DFT results

Within DFT (PBE), orthorhombic Mg$_2$Pr$_3$NiSn$_4$ in Cmcm is found to have a volume of the conventional unit cell of 1041 Å³, a number of atoms in the cell of 40 and a volume per atom of 26.02 Å³.

Ag2AlGaSe4 in I-4 was studied in PET-MAD-S 1.6+D3(BJ) (machine-learned potential), where its unit cell volume equals 388.4 Å³ and its number of formula units Z equals 2.

Within DFT (PBE), post-perovskite CaPtO$_3$ is found to have a unit-cell volume of 235.6 Å³ and a number of atoms in the cell of 20.

Within r2SCAN meta-GGA, InWN3 in Pnma is found to have a cell volume V of 269.4 Å³ and a number of atoms in the cell of 20.

monoclinic YAl$_2$InN$_4$ in P2/m was studied in PET-MAD-S 1.6 (machine-learned potential), where its conventional cell volume (Z = 1) equals 86.69 Å³.

xenotime terbium phosphate was studied in HSE06 hybrid DFT, where its conventional cell volume equals 290.9 Å³ and its number of formula units Z equals 4.

Within HSE12s, hexagonal BaAgHgGa$_3$ in P6$_3$/mmc is found to have a cell volume V of 276.2 Å³ and a number of atoms in the cell of 12.

Zn2FeSi in Fm-3m was studied in r2SCAN meta-GGA (remark: not the ground state), where its unit cell volume (Z = 4) equals 216.4 Å³.

orthorhombic LaSe$_2$ (lanthanum diselenide) in Immm was studied in PET-OMat-S (machine-learned potential), where its unit cell volume equals 358.5 Å³, its number of formula units Z equals 4 and its volume per atom equals 29.87 Å³.

NaBeN in Cmce was studied in r2SCANh, where its unit cell volume (Z = 8) equals 257.3 Å³.

Within r2SCAN+rVV10, orthorhombic MgBeS$_2$ in Pmn2$_1$ is found to have a cell volume V (Z = 20) of 1276 Å³.

monoclinic ordered In$_{0.625}$Ga$_{0.375}$Sb in C2/m was studied in DFT (PBEsol), where its unit cell volume (32 atoms) equals 825.4 Å³ and its volume per atom equals 25.79 Å³.